First-principles data

According to HSE06, GeV₂O₇ (space group Pa3̄) has a conventional cell volume (Z = 4) of 585.6 Å³.
At the GFN1-xTB (tight binding) level, SiGe (space group P6̄m2) shows a conventional cell volume of 92.71 Å³ and a number of formula units Z of 2.